Simulation summary

Within r2SCAN+rVV10, MnS$_2$ (P$\bar{3}$m1, #164) is found to have an electron density of states mass of 3.5 m_e, an effective density of conduction states at 300 K of 1.6e+20 per cm³, a distance to the next conduction band of its spin of 0.09 eV, a hole mass of 0.62 m_e, a hole density of states mass of 1.2 m_e and an effective density of valence states at 300 K of 3.2e+19 per cm³.